At the DFT (LDA) level, TiWVC (P6₃mc, No. 186) shows a formation energy of -0.16 eV per atom.
At the PBE+U level, Li₂V₃O₇ (Fmmm, No. 69) shows a formation energy of -2.43 eV per atom.
According to vdW-DF-cx, Sm(OH)₂F (Pm, No. 6) has a formation energy of -2.49 eV per atom.
According to DFT (r2SCAN), cuprous hydride (Fm-3m, No. 225) has a formation energy of 0.25 eV per atom. As measured, CuH (P63mc) has a formation enthalpy of 5.1 kcal/mol (298 K).
According to DFT (r2SCAN), GdNi2Ge2 (I4/mmm) has a formation energy of -0.69 eV per atom.
At the vdW-DF-cx level, Ge2Br (P-3m1) shows a formation energy of -0.22 eV per atom.
At the DFT-PBE level, Hf₂AsI₂ (R-3m, No. 166) shows a formation energy of -0.83 eV per atom.
According to r2SCAN+rVV10, RbCdHfF₇ (Cmcm, No. 63) has a formation energy of -3.48 eV per atom.
At the HSE06+D3 level, CaCdSbBr (P-3m1, No. 164) shows a formation energy of -1.16 eV per atom.
At the DFT (r2SCAN) level, Be₇BP₃ (R3m, No. 160) shows a formation energy of -0.18 eV per atom.
According to DFT (r2SCAN), TlFeSe₂ (I-42d, No. 122) has a formation energy of -0.43 eV per atom.
According to hybrid DFT (HSE06), Li₅AgAs₂ (I-42d, No. 122) has a formation energy of -0.66 eV per atom.
According to DFT (r2SCAN), WAl₄ (Im-3m, No. 229) has a formation energy of 0.03 eV per atom.
At the DFT (r2SCAN) level, Pd2Sn (I4/mmm) (no spin) shows a formation energy of -0.42 eV per atom.
According to r2SCAN+U, O3-cobalt(IV) oxide has a formation energy of -0.83 eV per atom.
At the r2SCAN+rVV10 level, RaMo₃S₃ (P6₃/m, No. 176) shows a formation energy of -1.06 eV per atom.
At the HSE06+D3 level, NbVO₄ (P2₁2₁2₁, No. 19) shows a formation energy of -2.69 eV per atom.
At the r2SCAN+U level, La₈Mn₃Fe₄O₂₄ (R-3, No. 148) shows a formation energy of -2.88 eV per atom.
According to WC, TiRuCN (P3m1) has a formation energy of -0.39 eV per atom.
At the DFT (r2SCAN) level, ScHf₂V₃Al₃ (R-3m, No. 166) shows a formation energy of -0.28 eV per atom.
According to optB86b-vdW, Au₄P₂S₆ (C2/m, No. 12) has a formation energy of -0.08 eV per atom.
At the r2SCAN+rVV10 level, KVTeO6 (Pnma) shows a formation energy of -1.91 eV per atom.
According to DFT-PBEsol, elemental silicon (P2/m, No. 10) has a formation energy of 0.12 eV per atom.
At the DFT-PBE level, TiMo2 (I4/mmm) shows a formation energy of -0.15 eV per atom.